Simulation summary

## zinc-blende ZnS (space group F-43m), at 10 GPa
GGA-PBEsol results
computed min. direct gap: 2.534 eV
observed: ZnS (cubic, F-43m) at ambient pressure: band gap = 3.67 eV (298 K)

## rhombohedral HgK₄Cs₂S₃ (space group R3m)
r2SCAN+rVV10 results
E_form: -1.07 eV/atom

## spinel MgY₂Se₄
DD-r2SCANH with spin-orbit coupling results
computed VBM–CBM gap: 2.64 eV

## triclinic Hg₄SbCl₅ (space group P1)
r2SCAN+rVV10 results
E_form: -0.68 eV/atom